According to hybrid DFT (HSE06), InCmS3 [No. 26] has a theoretical smallest direct gap of 2.34 eV and a bandgap calculated with spin–orbit coupling (SOC) of 2.30 eV.

At the DFT (r2SCAN) level, CCrNNb [No. 160] shows a frequency of the lowest Γ-point optical mode (negative values denote imaginary frequencies) of 170.7 1/cm.

At the r²SCAN with HSE06's shift level, amorphous Ge30Sb16Se6Te48 (remark: a learned potential made the glass) shows a n at 1550 nm of 4.677.

At the hybrid DFT (HSE06) level, CsI8In2K [No. 148] shows a theoretical smallest direct gap of 3.47 eV, a bandgap calculated with spin–orbit coupling (SOC) of 3.14 eV and a theoretical Eg^dir (with SOC) of 3.14 eV.

According to DFT (r2SCAN), BiCuRh2 [No. 225] has a theoretical energy gap of 0.00 eV.

At the r²SCAN with HSE06 band edges level, oxygen-site nitrogen in silver zinc phosphate [No. 14] (4e site (0.48, 0.54, 0.72)) shows a 0–0 transition energy for hole capture starting from charge state -1 of 2.03 eV.

According to DFT (r2SCAN), Ca6Au5 [Immm] has an unscreened intraband plasma energy of 3.90 eV, a minimum unscreened plasma energy over polarizations of 3.25 eV, an energy of the lowest-lying plasmon of 10.64 eV, a Q_LSP (−ε′/ε″) at 633 nm of 2.8, an αs (opaque sample) of 29 % and a VLT (10 nm film) of 68 %.

According to r²SCAN+rVV10, alpha-germanium selenide (temp. 300 K) has a median velocity of phonons carrying heat along the best-conducting direction of 1.6 km/s and a median lifetime of phonons carrying heat along the best-conducting direction of 13 ps.

At the r²SCAN+D4 level, the (0001) face of 1T-zirconium ditelluride [No. 164] shows a surface energy σ of 0.13 J m-2.

According to r²SCAN+rVV10, Rb2ZnPH [P21/m] has a V/N of 26.4 Å3/atom.

According to r²SCAN+rVV10, R-3m RbLuSe2(0001) on P-3m1 MgCl2(0001) has an ideal work of separation (W_sep) of 0.120 J m-2, a closest atomic contact across the interface of 3.34 Å and an interface dipole of -0.209 eV.

According to HSE12s, Cr3V [No. 71] has a frequency of the lowest Γ-point optical mode (negative values denote imaginary frequencies) of 227.8 1/cm.

At the DFT (r2SCAN) level, BaIrP2Ru [No. 119] shows an elastic stiffness constant C11 of 240 GPa, an elastic stiffness constant C12 of 93.6 GPa, an elastic stiffness constant C13 of 53.0 GPa, an elastic stiffness constant C33 of 129 GPa, an elastic stiffness constant C44 of 31.0 GPa and an elastic stiffness constant C66 of 125 GPa.

At the r²SCAN with HSE06 band edges level, O vacancy in FrSc(SeO4)2 [P-3] (site 2d at 1/3 2/3 0.13) (remark: further charges may be stable) shows a (+2/+1) double donor level above the valence band of 1.02 eV, a (+2/+1) double donor level below the conduction band of 5.20 eV, a (+1/0) donor level above the valence band of 1.49 eV and a (+1/0) donor level below the conduction band of 4.72 eV.

According to PET-MAD-S 1.6 (machine-learned potential), AlB4N3P2 [No. 160] has a bulk modulus of 219 GPa.

At the DFT (r2SCAN) level, ZrPdAu4 [C2/m] shows a N(EF) with SOC of 0.32 per eV per atom.

According to DFT (r2SCAN), CuGe3Zr5 [No. 193] has a ⟨ε2^inter⟩ (800–2500 nm) of 25.

According to DFT (r2SCAN), zirconium-site strontium next to zirconium-site niobium in m-zirconia (remark: the host may rearrange around Nb_Zr–Sr_Zr(+1)) has a (+1/-1) transition level above the valence band of 0.32 eV.

According to r²SCAN shifted to the HSE06 gap, BiO8TaTi2 [No. 12] has a direct absorption edge (α = 1 μm⁻¹) of 3.74 eV, a theoretical energy difference ΔE (absorption onset minus band gap) of 0.32 eV, a direct absorption edge (α = 10 μm⁻¹) of 4.22 eV, an optical absorption coefficient for vertical transitions at a wavelength of 589 nm of 0.00 per μm and a photovoltaic efficiency limit of a 0.5 μm film from direct optical transitions of 0.5 %.

At the r²SCAN+rVV10 level, Mn2AlB2 MAB phase [Cmmm] shows a magnetic moment per atom of 0.19 Bohr magnetons per atom.

At the DFT (r2SCAN) level, H2Np2SSe [No. 164] shows a DOS effective mass md* of the conduction band of 0.37 m_0, an effective DOS Nc (T = 300 K) of 5.7e+18 cm⁻³, an E(next same-spin CB) − E(lowest CB) of 0.90 eV, a mh* of 8.4 m_0, a density of states effective mass of holes of 15 m_0 and an effective DOS Nv (T = 300 K) of 1.4e+21 cm⁻³.

According to DFT (r2SCAN), GaIr4Y4 [No. 12] has an interband ε2 at 3 eV of 14 and an interband ε2 at 5 eV of 7.9.

At the r²SCAN+rVV10 level, lanthanum(III) selenide [No. 167] shows an E_hull of 110 meV/atom, a cohesive energy of the solid of 5.56 eV per atom and a crystallographic density Dx of 5.15 g/cc. Experiment gives La2Se3 (I-43d) a cohesive energy of 5.11 eV per atom (heats of formation) and a density of 6.32 g/cm³.

According to DFT (r2SCAN), IrLaNa2O6 [No. 14] has a spin-orbit-corrected cohesive energy E_coh of 4.72 eV per atom.